Computed values

Q: What does ensemble Monte Carlo (on r2SCAN's valleys corrected by HSE06) give for the potassium zinc tin phosphide K<sub>2</sub>Zn<sub>3</sub>SnP<sub>4</sub> (Cm)?
A: The percentage fall in electron velocity from its maximum on doubling the field is 19 %, the peak electron drift velocity is 1.81 10⁷ cm/s, the field required for 90% of maximum electron velocity is 36 kV/cm, the Monte Carlo electron mobility along the field is 670 cm2/V·s, the average energy per electron in an electric field of 100 kV/cm is 0.428 eV and the mean electron velocity over the first 50 nm of travel (E = 100 kV/cm) is 2.71 10⁷ cm/s.